Computed values

Within r²SCAN+rVV10, the GaInTe4Tl2(100) surface (I-42m) is found to have a surface energy per unit area of 0.3 J m⁻².
HfTa3Zn8 (P3m1) was studied in MACE-MPA-0 (machine-learned potential), where its bulk elastic modulus equals 150 GPa.
Within r²SCAN+SOC, Ba2H8O8Sn (P21/c) is found to have an E_g (r2SCAN+SOC) of 4.50 eV.
Within DFT-r2SCAN, As2Ni7Sb2Zn (I4/mmm) is found to have a Ni 3d partial density of states at the Fermi level per eV per Ni atom of 0.69, a Zn 3d partial density of states at the Fermi level per eV per Zn atom of 0.031, a Sb 5s partial density of states at the Fermi level per eV per Sb atom of 0.069, a Sb 5p partial density of states at the Fermi level per eV per Sb atom of 0.36, an As 4s partial density of states at the Fermi level per eV per As atom of 0.020 and an As 4p partial density of states at the Fermi level per eV per As atom of 0.38.
Ca2AlGeAs (P21/m) was studied in DFT-r2SCAN, where its energy above the convex hull equals 32 meV atom⁻¹, its crystal binding energy relative to isolated atoms equals 3.80 eV atom⁻¹ and its density ρ equals 3.44 g/cc.
Within DFT-r2SCAN, Sc3AlSi2 (Immm) is found to have a stiffness coefficient c11 of 174 GPa, a stiffness coefficient c12 of 69.5 GPa, a stiffness coefficient c13 of 30.0 GPa, a stiffness coefficient c22 of 186 GPa, a stiffness coefficient c23 of 46.4 GPa and a stiffness coefficient c33 of 223 GPa.
Al2CV3 (P4132) was studied in DFT-r2SCAN, where its average volume per atom equals 12 Å3/atom.
Al on Mg's site in Ag2MgSiS4 (I-4) was studied in r²SCAN with HSE06 band edges (remark: further charges may be stable), where its unpaired-electron count n_unp at a net charge of +1 equals 0.00 and its unpaired-electron count n_unp at a net charge of 0 equals 1.
Within DFT-r2SCAN, Mg2N4NbTa (P2/m) is found to have a DOS at E_F with SOC of 0.28 per eV per atom and a cohesive energy E_c including the spin-orbit interaction of 5.80 eV atom⁻¹.
Ga4Pd3Zr2 (Cmce) was studied in DFT-r2SCAN, where its reflectance at a wavelength of 450 nm equals 42 %, its reflectance at a wavelength of 550 nm equals 50 %, its reflectance at a wavelength of 633 nm equals 55 % and its reflectance at a wavelength of 650 nm equals 55 %.
Within DFT-PBEsol, FeIr6Ru (P4/mmm) is found to have a lattice parameter a of 3.791 Å and a lattice constant c of 7.576 Å.
Within CHGNet 0.3.0 (machine-learned potential), PtZn2 (P-3m1) (in the PtAu2 lattice) is found to have a softest optical mode frequency at q = 0 (negative if unstable) of 45.77 cm⁻¹.
Within r²SCAN+U+rVV10, Rb2VCl6 (Immm) is found to have an electron effective mass m* of 2.50 m₀.
Within r²SCAN+rVV10, LaSbTe (I4/mmm) is found to have a σ_abs/V for a small spherical nanoparticle in water at λ = 400–700 nm of 14 μm²/μm³ and a σ_abs/V for a small spherical nanoparticle in water at λ = 700–1350 nm of 9.5 μm²/μm³.
Within DFT-r2SCAN, the β-pyrochlore O6Os2Rb(100) surface (outermost layer RbO4, subsurface O) is found to have an electron work function of 5.1 eV.
LiMgRbSe2 (I-4m2) was studied in DFT-r2SCAN, where its highest Γ-point phonon frequency of the simulation cell equals 422.7 cm⁻¹.